Calculated properties

r2SCAN+rVV10 gives CrHf3Se8 (R-3m) (for T = 600 K) a wavenumber below which modes carry 50% of the heat in a polycrystal with 100 nm grains of 37 cm⁻¹ and a wavenumber below which modes carry 90% of the heat in a polycrystal with 100 nm grains of 75 cm⁻¹.
r2SCAN+rVV10 predicts that Ba2PdIn (R3m) has an atomic volume of 40.6 A^3/atom.